DFT results

[PET-OMat-S (machine-learned potential)] Fe5GaGe2 (I4/mmm) (remark: without LO-TO splitting): top zone-centre optical mode = 302 cm-1
[PBEsol] Au₂CdGeS₃Se (Cm): E_f = -0.21 eV per atom
[r²SCAN] Pb₂CdSnTe₄ (F222): near-Fermi-level density of states (DOS, window half-width ≈ 0.4 eV) = 0.060 states/eV per atom, energy per atom referenced to the I4/mmm atomic arrangement = -9.137 meV per atom
[r²SCAN] Mg8Cu2In (C2/m): width of the hyperbolic region = 0.00 eV, interband ε2 averaged over 800–2500 nm = 65
[r²SCAN+rVV10] Pnma SrZrO3(010) on Pm-3m BaSnO3(100): interfacial work of separation = 3.10 J/m², minimum atom–atom distance between film and substrate = 2.02 Å, interface dipole (ID) = -1.51 eV
[r²SCAN] Ba₃TiSn₂O₉ (P3̄m1), at a temperature of 600 K: phonon frequency below which 50% of the heat is carried = 64 cm-1, phonon frequency below which 90% of the heat is carried = 235 cm-1
[PET-OMat-S (machine-learned potential)] Au₂SnBi (Pmmn): lowest optical-branch frequency at the BZ center (negative for an imaginary mode) = 19.87 cm-1
[r²SCAN with HSE06 band edges] CaAl₄S₇ (Pmn2₁), Ca-site Li, in the growth regime where the defect forms most readily: energy of formation for net charge +1 with the electron chemical potential at the VBM = 0.65 eV, energy of formation for net charge 0 with the electron chemical potential at the VBM = 0.73 eV, energy of formation for net charge -1 with the electron chemical potential at the VBM = 1.98 eV
[r²SCAN + SOC] Ba₂GeTe₂S₂ (P2₁/m), mobile holes (h⁺) (remark: The undoped crystal's own electrons and holes change the coefficient by 10 μV/K or more up to 10¹⁸ per cm³ at 900 K, and the second set's often at heavier doping and lower temperature too. Those values hang on the gap, and on giving electrons and holes the same relaxation time. r2SCAN usually makes a gap too narrow. HSE06 gives these bands a gap of 1.49 eV): thermopower S with 1e+18 carriers/cm³ at 600 K = 536 μV/K, thermopower S with 1e+19 carriers/cm³ at 600 K = 340 μV/K, thermopower S with 1e+20 carriers/cm³ at 600 K = 162 μV/K, thermopower S with 1e+21 carriers/cm³ at 600 K = 43 μV/K
[r²SCAN] Ti2NbB4 (Immm): stiffness coefficient c44 = 229 GPa, stiffness coefficient c55 = 227 GPa, stiffness coefficient c66 = 267 GPa
[r²SCAN+rVV10] a-As–Te–Se (39 at.% As, 9 at.% Te and 52 at.% Se) (remark: a learned potential made the glass): mass density (ρ) = 4.65 g cm⁻³
[LDA] CaSrMgMoO₆ (F4̄3m) (remark: doubtful): hole effective mass (harmonic mean over directions) = 1.263 m₀
[r²SCAN] wurtzite GaN (P63mc), As on N's site next to interstitial N: metastable ε(+/2+) − Ev = 0.67 eV
[r²SCAN] Ta₄Al₂CN (P3̄1m): near-Fermi-level density of states (DOS, window half-width ≈ 0.4 eV) = 0.334 states/eV per atom
[r²SCAN] Mn₆NiPdN₂ (P4/mmm): Ni local moment = -0.36 μB, Pd local moment = 0.15 μB
[r²SCAN] PdCrS₂ (P6₃/mmc): Curie–Weiss θ = -1100 K
[r²SCAN] MgV₂O₄ (Cmcm) (remark: not the ground state; doubtful): E_f = -2.66 eV per atom
[r²SCAN+rVV10] K₃BAs₂ (C2/c), at a temperature of 300 K: median phonon MFP for thermal transport = 15 nm, median speed of heat-carrying phonons = 2.2 km/s, median τ of heat-carrying phonons = 6.4 ps
[HSE06] CuAl₅Se₈ (C2): high-frequency dielectric constant ε∞ = 5.69, index of refraction (n) = 2.39, n_max − n_min = 0.015, below-bandgap Fresnel reflectance = 0.167, αe = 48.7 Å³ per formula unit
[r²SCAN+rVV10] Rb₂PtC₂(101̄0) on a CuInS₂(103) substrate: interfacial work of separation = 0.556 J/m², minimum atom–atom distance between film and substrate = 2.51 Å, interface dipole (ID) = -3.38 eV
[r²SCAN] Zr₄Ni (P1̄): interband ε2 at 0.5 eV = 101, interband ε2 at 0.75 eV = 71, interband ε2 at 1 eV = 53, interband ε2 at 1.25 eV = 41, interband ε2 at 1.5 eV = 34, interband ε2 at 2 eV = 24
[r²SCAN+rVV10] a-HfLaSiOx (Hf:La:Si = 38:33:29) (remark: a learned potential made the glass): Cahill minimum lattice thermal conductivity at 300 K = 0.81 W/m·K, high-temperature limit of the Cahill-Pohl minimum thermal conductivity = 0.88 W/m·K, longitudinal wave velocity = 4.55 km/s, transverse elastic wave velocity = 2.31 km/s
[r²SCAN] Rh₂GaSn (P4/mmm): ⟨q_Bader⟩(Rh) = -0.63 e, ⟨q_Bader⟩(Ga) = 0.62 e, ⟨q_Bader⟩(Sn) = 0.64 e
[r²SCAN] RbPtPb₂ (Cmcm): Drude plasma energy ħΩ_p = 3.39 eV, root-mean-square Fermi velocity = 5.76 ×10⁵ m/s, interconnect figure of merit ρλ = 25.8 ×10⁻¹⁶ Ω m², smallest principal plasma frequency = 2.32 eV, maximum plasma frequency = 3.94 eV, figure of merit ρλ along the optimal transport axis = 18.9 ×10⁻¹⁶ Ω m²
[r²SCAN] Li₁₃Sn₅ (P3̄m1): G-modulus = 26.1 GPa, modulus of elasticity in tension = 61.1 GPa, negative ratio of transverse to axial strain = 0.17, calculated density = 3.51 g cm⁻³, modulus of hydrostatic compression = 30.8 GPa, universal anisotropy index (5G_V/GR + KV/KR − 6) = 2.9; vs measured: density = 3.46 g/cm³
[r²SCAN] L12 TiPd₃: interband ε2 at 0.5 eV = 7.9, interband ε2 at 0.75 eV = 17, interband ε2 at 1 eV = 27, interband ε2 at 1.25 eV = 37, interband ε2 at 1.5 eV = 55, interband ε2 at 2 eV = 59
[HSE06+D3] CuAlTe2 (I-42d): calculated direct band gap = 2.26 eV, calculated density = 5.46 g cm⁻³, decomposition energy ΔEd (compound minus competing phases) = -46 meV per atom; vs measured: band gap = 2.06 eV, density = 5.5 g/cm³ (chalcopyrite)
[HSE12s] MgZr₂Cu (P4mm): calculated E_gap = 0.00 eV
[r²SCAN] Rh₂IrAl₃ (P4/mmm): Fermi-level density of states = 0.21 per eV per atom
[TASK] ScHfNi, (001) film, about 8 Å thick (on the ordered crystal's own axes), with Lu for the outermost Sc: workfunction = 2.47 eV
[r²SCAN] NdMn₄Al₈ (I4/mmm) (remark: With all its spins parallel, the crystal lies 7.5 meV per spin above this order in r2SCAN, which is far less than in the model. So its spins don't follow the model, and none of these values can be relied on): spin-wave bandwidth = 280 meV, maximum spin wave speed c_max = 89 km/s
[r²SCAN] CeMg₂Ni₉ (R3̄m): V/N = 13.1 Å³ per atom